Computed values

We ran r2SCAN with spin–orbit coupling on holes in CuAu-ordered CuAlS₂ and found that its Seebeck coefficient (1e+18 cm⁻³ doping, 600 K) is 707 μV/K, its Seebeck coefficient (1e+19 cm⁻³ doping, 600 K) is 509 μV/K, its Seebeck coefficient (1e+20 cm⁻³ doping, 600 K) is 317 μV/K and its Seebeck coefficient (1e+21 cm⁻³ doping, 600 K) is 159 μV/K. We ran r2SCAN with spin–orbit coupling on electron carriers in TlHoS₂ (space group R-3m, rhombohedral) and found that its Seebeck coefficient (1e+18 cm⁻³ doping, 600 K) is -693 μV/K, its Seebeck coefficient (1e+19 cm⁻³ doping, 600 K) is -495 μV/K, its Seebeck coefficient (1e+20 cm⁻³ doping, 600 K) is -298 μV/K and its Seebeck coefficient (1e+21 cm⁻³ doping, 600 K) is -119 μV/K. We ran HSE06 with spin–orbit coupling on holes in BaCaGeO₄ (space group P2₁/m, monoclinic) and found that its Seebeck coefficient (1e+18 cm⁻³ doping, 600 K) is 750 μV/K, its Seebeck coefficient (1e+19 cm⁻³ doping, 600 K) is 552 μV/K, its Seebeck coefficient (1e+20 cm⁻³ doping, 600 K) is 353 μV/K and its Seebeck coefficient (1e+21 cm⁻³ doping, 600 K) is 148 μV/K. We ran r2SCAN with spin–orbit coupling on electron carriers in fibrous red phosphorus (P) and found that its Seebeck coefficient (1e+18 cm⁻³ doping, 600 K) is -695 μV/K, its Seebeck coefficient (1e+19 cm⁻³ doping, 600 K) is -497 μV/K, its Seebeck coefficient (1e+20 cm⁻³ doping, 600 K) is -300 μV/K and its Seebeck coefficient (1e+21 cm⁻³ doping, 600 K) is -110 μV/K. When electron carriers in SrYCuSe₂S (space group Cmcm, orthorhombic) is calculated with r2SCAN with spin–orbit coupling, the Seebeck coefficient (1e+18 cm⁻³ doping, 600 K) is -522 μV/K, the Seebeck coefficient (1e+19 cm⁻³ doping, 600 K) is -326 μV/K, the Seebeck coefficient (1e+20 cm⁻³ doping, 600 K) is -146 μV/K and the Seebeck coefficient (1e+21 cm⁻³ doping, 600 K) is -43 μV/K. When holes in CsSi(P₂O₇)F (space group P2₁, monoclinic) is calculated with r2SCAN with spin–orbit coupling (remark: The holes are so heavy that they may hop rather than move in bands, which the calculation assumes), the Seebeck coefficient (1e+18 cm⁻³ doping, 600 K) is 793 μV/K, the Seebeck coefficient (1e+19 cm⁻³ doping, 600 K) is 594 μV/K, the Seebeck coefficient (1e+20 cm⁻³ doping, 600 K) is 395 μV/K and the Seebeck coefficient (1e+21 cm⁻³ doping, 600 K) is 193 μV/K. We ran HSE06 with spin–orbit coupling on electron carriers in ordered Mg₀.₂₅Hg₀.₇₅S (space group P-43m, cubic) and found that its Seebeck coefficient (1e+18 cm⁻³ doping, 600 K) is -334 μV/K, its Seebeck coefficient (1e+19 cm⁻³ doping, 600 K) is -155 μV/K and its Seebeck coefficient (1e+20 cm⁻³ doping, 600 K) is -49 μV/K. We ran HSE06 with spin–orbit coupling on holes in cristobalite-like GeSe₂ (space group I-42d, tetragonal) and found that its Seebeck coefficient (1e+18 cm⁻³ doping, 600 K) is 607 μV/K, its Seebeck coefficient (1e+19 cm⁻³ doping, 600 K) is 412 μV/K, its Seebeck coefficient (1e+20 cm⁻³ doping, 600 K) is 242 μV/K and its Seebeck coefficient (1e+21 cm⁻³ doping, 600 K) is 132 μV/K. We ran HSE06 with spin–orbit coupling on holes in Ag₂MgGeSe₄ (space group I-4, tetragonal) and found that its Seebeck coefficient (1e+18 cm⁻³ doping, 600 K) is 649 μV/K, its Seebeck coefficient (1e+19 cm⁻³ doping, 600 K) is 452 μV/K, its Seebeck coefficient (1e+20 cm⁻³ doping, 600 K) is 268 μV/K and its Seebeck coefficient (1e+21 cm⁻³ doping, 600 K) is 126 μV/K. When electron carriers in NbAs₂ (space group C2/m, monoclinic) is calculated with r2SCAN with spin–orbit coupling (remark: The undoped crystal's own electrons and holes change the coefficient by 10 μV/K or more up to 10²⁰ per cm³ at 300 K, up to 10²⁰ at 600 K and up to 10²⁰ at 900 K, and the second set's often at heavier doping and lower temperature too. Those values, of which some even have their sign reversed, hang on the overlap, and on giving electrons and holes the same relaxation time. r2SCAN can close a real gap. HSE06 gives these bands no gap), the Seebeck coefficient (1e+18 cm⁻³ doping, 600 K) is -11 μV/K, the Seebeck coefficient (1e+19 cm⁻³ doping, 600 K) is -13 μV/K, the Seebeck coefficient (1e+20 cm⁻³ doping, 600 K) is -33 μV/K and the Seebeck coefficient (1e+21 cm⁻³ doping, 600 K) is -53 μV/K. When holes in Na₂NiO₂ (space group Cmc2₁, orthorhombic) is calculated with r2SCAN+U with spin–orbit coupling, the Seebeck coefficient (1e+18 cm⁻³ doping, 600 K) is 869 μV/K, the Seebeck coefficient (1e+19 cm⁻³ doping, 600 K) is 671 μV/K, the Seebeck coefficient (1e+20 cm⁻³ doping, 600 K) is 472 μV/K and the Seebeck coefficient (1e+21 cm⁻³ doping, 600 K) is 274 μV/K. When electron carriers in Ca₄YO(BO₃)₃ (space group Cm, monoclinic) is calculated with r2SCAN with spin–orbit coupling, the Seebeck coefficient (1e+18 cm⁻³ doping, 600 K) is -556 μV/K, the Seebeck coefficient (1e+19 cm⁻³ doping, 600 K) is -360 μV/K, the Seebeck coefficient (1e+20 cm⁻³ doping, 600 K) is -182 μV/K and the Seebeck coefficient (1e+21 cm⁻³ doping, 600 K) is -58 μV/K. When holes in MgSiAsP (space group I212121) is calculated with HSE06 with spin–orbit coupling, the Seebeck coefficient (1e+18 cm⁻³ doping, 600 K) is 602 μV/K, the Seebeck coefficient (1e+19 cm⁻³ doping, 600 K) is 410 μV/K, the Seebeck coefficient (1e+20 cm⁻³ doping, 600 K) is 248 μV/K and the Seebeck coefficient (1e+21 cm⁻³ doping, 600 K) is 124 μV/K. We ran r2SCAN with spin–orbit coupling on electron carriers in Hf₃SiO₈ (space group I-42m, tetragonal) and found that its Seebeck coefficient (1e+18 cm⁻³ doping, 600 K) is -787 μV/K, its Seebeck coefficient (1e+19 cm⁻³ doping, 600 K) is -589 μV/K, its Seebeck coefficient (1e+20 cm⁻³ doping, 600 K) is -392 μV/K and its Seebeck coefficient (1e+21 cm⁻³ doping, 600 K) is -207 μV/K. We ran r2SCAN with spin–orbit coupling on holes in huntite-type YGa₃(BO₃)₄ (space group R32, rhombohedral) (remark: The holes are so heavy that they may hop rather than move in bands, which the calculation assumes) and found that its Seebeck coefficient (1e+18 cm⁻³ doping, 600 K) is 790 μV/K, its Seebeck coefficient (1e+19 cm⁻³ doping, 600 K) is 591 μV/K, its Seebeck coefficient (1e+20 cm⁻³ doping, 600 K) is 392 μV/K and its Seebeck coefficient (1e+21 cm⁻³ doping, 600 K) is 189 μV/K. We ran HSE06 with spin–orbit coupling on electron carriers in beta-RuP₄ (space group P-1, triclinic) and found that its Seebeck coefficient (1e+18 cm⁻³ doping, 600 K) is -652 μV/K, its Seebeck coefficient (1e+19 cm⁻³ doping, 600 K) is -455 μV/K, its Seebeck coefficient (1e+20 cm⁻³ doping, 600 K) is -272 μV/K and its Seebeck coefficient (1e+21 cm⁻³ doping, 600 K) is -122 μV/K.